r2SCAN gives the (001) YPtAl surface in Pnma, #62 (outermost layer Y, subsurface Pt) a tensile surface stress averaged over directions of 2.1 N/m. r2SCAN predicts that Sc2In4O9 in P-3c1, #165 has a rms displacement along one axis at 0 K (Sc) of 0.040 Å, a rms displacement along one axis at 0 K (In) of 0.032 Å and a rms displacement along one axis at 0 K (O) of 0.054 Å. PBEsol gives Cu2SnGeP4 in I-4, #82 a lowest optical phonon at the zone centre (negative if imaginary) of 90.20 cm⁻¹, a resistivity from phonons at 300 K (in the basal plane) of 30.62 μΩ cm, a resistivity from phonons at 300 K (along c) of 27.94 μΩ cm, an electron-phonon coupling constant λ of 0.516 and an electrons' mean free path at 300 K of 6.091 nm. r2SCAN predicts that W6MoCr in Cmmm has a plasma frequency of 5.89 eV, a rms Fermi velocity of 7.15 ×10⁵ m/s, a resistivity times mean free path of 10.9 ×10⁻¹⁶ Ω m², a lowest plasma frequency of 5.76 eV, a highest plasma frequency of 5.96 eV and a resistivity times mean free path along best axis of 10.6 ×10⁻¹⁶ Ω m². HSE06 gives NaAgCdSnO4 in I-4 a lowest optical phonon at the zone centre (negative if imaginary) of 53.30 cm⁻¹. r2SCAN gives Ca2ZnSi in Amm2, #38 an elastic constant (C44) of 27.9 GPa, an elastic constant (C55) of 28.7 GPa and an elastic constant (C66) of 36.1 GPa. PBEsol+DMFT predicts that ZrV2S4Se2 in P-3m1, #164 (biaxially strained by -2.25% in the (0001) plane, cell otherwise fixed) has a largest lasting moment of a d shell in the paramagnet of 0.756 μB, a largest instantaneous moment of a d shell of 1.931 μB and a mass enhancement of the quasiparticles of 1.712. r2SCAN gives the (001) surface of Gd3Si6N11 in P4bm (remark: may be polar) a surface energy of 2.20 J/m². r2SCAN predicts that Hf3Ru3GeSi2 in P-62m, #189 has a reflectance (450 nm) of 51 %, a reflectance (550 nm) of 51 %, a reflectance (633 nm) of 50 % and a reflectance (650 nm) of 49 %. MACE-MPA-0 (machine-learned potential) predicts that TiFeCo3Au in R3m has a bulk modulus of 193 GPa. r2SCAN shifted to the HSE06 gap gives Cs2KNaH4 in P2/m, #10 a refractive index at 589 nm (at 7° from a) of 1.75, a refractive index at 589 nm (along b) of 1.75 and a refractive index at 589 nm (nearly perpendicular to the ab plane) of 1.76. HSE06 gives Ti2RhC in R-3m, #166 a density of states within about 0.4 eV of the Fermi level of 0.471 states/eV per atom.